DFT results

Task: estimate the r2SCAN+U result for Na3GaCr2O6 (C2/m, #12).
Answer: average Na Bader charge 0.86 e, average Ga Bader charge 1.94 e, average Cr Bader charge 1.83 e and average O Bader charge -1.36 e

Task: estimate the r2SCAN+rVV10 result for Zr2TiS6 (C2/m, #12).
Answer: Zr root mean square displacement (1D RMSD) at 0 K 0.042 Å, Ti root mean square displacement (1D RMSD) at 0 K 0.056 Å and S root mean square displacement (1D RMSD) at 0 K 0.050 Å

Q: What does HISS give for FrRbAg2Te2 (P-3m1, #164) (+2.25% [11-20]/[1-100] shear strain)?
A: The calculated smallest direct gap is 1.476 eV, the strain energy Es is 1.056 meV per atom and the shear component of the stress tensor is 0.407 GPa.

Q: What does r2SCAN give for CrFeIr (P-6m2, #187)?
A: The abs(m_spin) on Cr (SOC) is 2.51 μ_B and the abs(m_spin) on Fe (SOC) is 2.83 μ_B.

Q: What does r2SCAN+rVV10 shifted to the HSE06 gap give for C17H16ClNO (P21, #4)?
A: The n∞ is 1.80, the ion-clamped dielectric constant is 3.23, the real refractive index (589 nm) is 1.85, the birefringence in the long-wavelength limit is 0.313, the refractive-index anisotropy at 589 nm is 0.373 and the reciprocal dispersive power is 18.

Q: What does r2SCAN give for La3Al4Si6 (P-3m1, #164)?
A: The PDOS(EF) of lanthanum 5d orbitals per eV per atom of La is 0.56, the PDOS(EF) of lanthanum 4f orbitals per eV per atom of La is 0.11, the PDOS(EF) of aluminum 3p orbitals per eV per atom of Al is 0.13 and the PDOS(EF) of silicon 3p orbitals per eV per atom of Si is 0.16.

Task: estimate the r2SCAN+U result for Li4Co3V(PO4)4 (Pm, #6).
Answer: energy above the convex hull 12 meV per atom and ρ 3.69 g cm⁻³

Task: estimate the r2SCAN+rVV10 result for the CdGa4Sb4Se (01-120) surface (R3m, #160) (terminated by Se over CdGa4Sb4, from the bulk band edges).
Answer: surface IP 4.71 eV

Task: estimate the HSE06+BSE result for cubic barium difluoride (initial symmetry C2/m).
Answer: ground-state direct-exciton binding energy 1.278 eV, first bright exciton energy EX 7.564 eV and refractive index n at 589 nm with electron-hole interaction 1.626
Measurements on it find a refractive index of 1.4 (infrared).

Q: What does PBEsol give for ScNbO4 (scandium orthoniobate) (F-43m, #216)?
A: The me* is 0.99 m_e.

Q: What does r2SCAN give for Fe14GaSi (P4/mmm, #123)?
A: The Si 3p electron count per atom (filled states) is 3.3 and the DOS-weighted average of E − EF over occupied Si 3p states is -4.64 eV.

Task: estimate the r2SCAN result for LaIr12B6 (R-3m, #166).
Answer: calculated SOC-corrected band gap 0.00 eV

Q: What does r2SCAN with HSE06 band edges give for F on O's site in ErBi2O4Cl (P4/mmm) (in the growth that favours it most)?
A: The E_f(q = +1, EF = E_VBM) is -1.83 eV and the E_f(q = 0, EF = E_VBM) is 0.61 eV.

Q: What does r2SCAN give for parawollastonite (monocalcium silicate) (for T = 600 K)?
A: The κph ∥ a is 2.3 W/m·K, the κ_lat (b axis) is 3.6 W/m·K and the phonon thermal conductivity parallel to c is 2.1 W/m·K.

Task: estimate the r2SCAN result for KCuFeS2 (I-4m2).
Answer: S 3p electron count per atom (filled states) 5.1 and VBM-referenced center of mass of the occupied S 3p partial DOS -4.53 eV

Q: What does r2SCAN give for MgRh2Al (P4/mmm, #123)?
A: The real part of the dielectric function at 633 nm is -3.8 and the Im(ε) at 633 nm is 16.

Q: What does r2SCAN give for Zr66.7Fe33.3 glass (at.%) (remark: a learned potential made the glass)?
A: The harmonic vibrational heat capacity per unit mass at 100 K is 0.224 J g⁻¹ K⁻¹, the harmonic vibrational heat capacity per unit mass at 150 K is 0.267 J g⁻¹ K⁻¹, the harmonic vibrational heat capacity per unit mass at 200 K is 0.286 J g⁻¹ K⁻¹, the harmonic vibrational heat capacity per unit mass at 250 K is 0.295 J g⁻¹ K⁻¹, the harmonic vibrational heat capacity per unit mass at room temperature is 0.301 J g⁻¹ K⁻¹ and the harmonic vibrational heat capacity per unit mass at 400 K is 0.306 J g⁻¹ K⁻¹.

Task: estimate the r2SCAN+rVV10 result for Ag2ZnSnTe2S2 (Fmm2, #42) (for T = 300 K).
Answer: 50% quantile of the κL-weighted phonon frequency distribution 31 cm^-1 and 90% quantile of the κL-weighted phonon frequency distribution 83 cm^-1

Q: What does r2SCAN give for Rh8Pt2Al (C2/m, #12)?
A: The ratio of absorption cross-section to particle volume for a small sphere suspended in water at wavelengths of 400 to 700 nm is 8.5 μm²/μm³ and the ratio of absorption cross-section to particle volume for a small sphere suspended in water at wavelengths of 700 to 1350 nm is 1.6 μm²/μm³.

Q: What does r2SCAN+SOC give for Cs2Pb2I3Cl2Br (Amm2)?
A: The volume is 42.8 Å3/atom.

Task: estimate the r2SCAN shifted to the HSE06 gap+SOC result for Tl2PbI2Br2 (I4/mmm, #139).
Answer: no(589 nm) 2.44 and c-axis refractive index at 589 nm 3.05

Q: What does r2SCAN give for the YRu2Zn20 (100) surface (Fd-3m, #227) (terminated by 4 Zn over Zn and, on the other side, terminated by 2 Zn over YZn4)?
A: The mean surface excess energy per unit area is 1.40 J m⁻² and the isotropic part of the mean tensile surface stress is 0.9 N/m.

Task: estimate the r2SCAN result for SrAu2P4 (Fddd, #70).
Answer: mh* along a 0.16 m_e and hole eff. mass (b direction) 0.26 m_e

Task: estimate the r2SCAN+U result for quadruple perovskite EuCu3Fe4O12.
Answer: main component Vzz of the EFG tensor at O -8.44 ×10²¹ V/m², O quadrupolar asymmetry parameter ηQ 1, O quadrupolar coupling magnitude 5.22 MHz and frequency of the uppermost O NQR line 1.38 MHz

Q: What does r2SCAN give for Mg2Pd5Cu (Pbam, #55)?
A: The R at λ = 450 nm is 56 %, the R at λ = 550 nm is 56 %, the R at λ = 633 nm is 59 % and the R at λ = 650 nm is 60 %.

Task: estimate the r2SCAN result for Yb2YTaO7 (Cmcm, #63).
Answer: abs(m_spin) on Yb (SOC) 0.84 μ_B

Q: What does r2SCAN give for Sc2TaIr9 (P4/mmm, #123)?
A: The average Sc Bader charge is 1.64 e, the average Ta Bader charge is 1.80 e and the average Ir Bader charge is -0.56 e.

Task: estimate the r2SCAN result for the Ti4Fe (310) surface (I4/m, #87).
Answer: E_surf 1.98 J m⁻²

Task: estimate the HSE12+SOC result for AgSnBi (P4/nmm) (remark: doubtful: it includes the strain energy of another functional's geometry).
Answer: energy per atom referenced to the F-43m atomic arrangement 2.871 meV per atom

Q: What does r2SCAN+rVV10 give for the YOBr/CdPSe3 vdW heterojunction?
A: The interface binding energy is 11.0 meV/Å², the interlayer spacing is 3.57 Å and the interface dipole is -0.0441 eV.

Q: What does PBEsol give for NaCa2BiO5 (Immm, #71)?
A: The me* is 0.54 m_e.

Task: estimate the r2SCAN with HSE06 band edges result for Cl at the O position in Al4TiO8 (C2/m, #12) (crystallographic site 4i, (x, y, z) = (0.44, 0, 0.08)) (remark: further charges may be stable).
Answer: 0–0 transition energy for hole capture starting from charge state 0 3.01 eV, Franck–Condon shift for hole capture at charge 0 0.86 eV, average phonon energy for hole capture in charge state 0 88 meV, lower bound on the Huang–Rhys factor S for hole capture in charge state 0 9.7, classical NMP hole-capture barrier (initial charge state 0) 1.35 eV and emission peak energy for radiative hole capture in charge state 0 2.15 eV